Calculated properties

Si$_{2}$CGe (space group P$\bar{4}$m2) was studied in LDA, where its cell volume equals 59.05 Å³ and its number of atoms in the cell equals 4.
Ba2CuTeO6 (space group I4/mmm) was studied in r2SCAN, where its cell volume (20 atoms) equals 272.6 Å³ and its volume per atom equals 13.63 Å³.
Within MACE-MPA-0 (machine-learned potential), the Sr-Mg-Zn compound Sr$_{4}$MgZn$_{3}$ (space group I4/mmm) is found to have a cell volume of 1017 Å³, a number of atoms in the cell of 32 and a volume per atom of 31.77 Å³.
Within PBEsol, vanadium chromium gallium nitride (V$_{7}$CrGa$_{4}$N$_{4}$) (space group P6$_{3}$mc) is found to have a cell volume of 361.3 Å³, a number of formula units Z of 2 and a volume per atom of 11.29 Å³.
layered perovskite potassium tetrafluoronickelate(II) was studied in PBEsol (remark: not the ground state), where its cell volume equals 207.8 Å³ and its number of atoms in the cell equals 14.
Within PBE, RbAgGeF$_{6}$ (space group P3m1) is found to have a cell volume (Z = 1) of 154.4 Å³ and a volume per atom of 17.16 Å³.
In$_{2}$AsP (space group P$\bar{4}$m2) was studied in SevenNet-l3i5 (machine-learned potential), where its cell volume equals 112.1 Å³ and its number of formula units Z equals 1.
Within r²SCAN+rVV10, C$_{15}$H$_{18}$N$_{2}$O (space group P$\bar{1}$) is found to have a cell volume of 616.3 Å³ and a number of formula units Z of 2.
Within PBEsol, barium bismuth zirconium oxide (BaBi$_{2}$ZrO$_{6}$) (space group R$\bar{3}$) is found to have a cell volume (hexagonal axes, Z = 3) of 515.8 Å³.
the Mg-Ir-Ga compound Mg$_{3}$Ir$_{3}$Ga$_{2}$ (space group Immm) was studied in r2SCAN, where its cell volume (16 atoms) equals 240.3 Å³ and its volume per atom equals 15.02 Å³.
the Ti-Cu-Ga compound TiCu$_{2}$Ga (space group F$\bar{4}$3m) was studied in LAK, where its cell volume (16 atoms) equals 224.6 Å³ and its volume per atom equals 14.04 Å³.
Within HSE06, HfZr$_{2}$Co$_{3}$Zn$_{3}$In$_{3}$ (space group Imm2) is found to have a cell volume of 384.5 Å³ and a number of atoms in the cell of 24.
Within r²SCAN+rVV10, B2 KCl (space group Pm-3m) is found to have a cell volume (2 atoms) of 51.98 Å³ and a volume per atom of 25.99 Å³.
HfZr$_{7}$C$_{4}$N (space group R3m) was studied in r2SCAN, where its cell volume (hexagonal axes, 39 atoms) equals 613.3 Å³ and its volume per atom equals 15.73 Å³.
cadmium telluride was studied in PBEsol, where its cell volume (Z = 4) equals 273.7 Å³.
Within PBEsol, NiPtAu2Ag4 (space group Pm) is found to have a cell volume (8 atoms) of 125.6 Å³.
the Fe-Co-Pt-Cu compound FeCoPt$_{6}$Cu$_{8}$ (space group P$\bar{1}$) was studied in PBEsol, where its cell volume equals 207.0 Å³ and its number of formula units Z equals 1.
thallium gold sulfide (TlAuS$_{2}$) (space group Imma) was studied in HSE06, where its cell volume (Z = 4) equals 374.7 Å³.
barium strontium cobalt oxide (Ba$_{2}$SrCo$_{3}$O$_{6}$) (space group P6$_{3}$22) was studied in PBE+U, where its cell volume (24 atoms) equals 442.3 Å³.
Within MACE-MPA-0 (machine-learned potential), hafnium niobium nitride (HfNb$_{2}$N$_{3}$) (space group I4/mmm) is found to have a cell volume of 136.0 Å³ and a number of atoms in the cell of 12.
uranium cobalt phosphide (UCo$_{2}$P$_{2}$) (space group P4/nmm) was studied in HSE06 (remark: doubtful), where its cell volume equals 138.3 Å³, its number of atoms in the cell equals 10 and its volume per atom equals 13.83 Å³.
Within PBE+D3(BJ), Sn$_{4}$ZrSe$_{9}$Te (space group P3m1) is found to have a cell volume (15 atoms) of 386.2 Å³.
Within PBEsol, the Zr-Ag compound ZrAg$_{2}$ (space group I4/mmm) is found to have a cell volume (Z = 2) of 109.8 Å³ and a volume per atom of 18.29 Å³.
Ga$_{7}$N$_{2}$As$_{3}$Sb$_{2}$ (space group R3m) was studied in r²SCAN+rVV10, where its cell volume (hexagonal axes, 42 atoms) equals 871.5 Å³ and its volume per atom equals 20.75 Å³.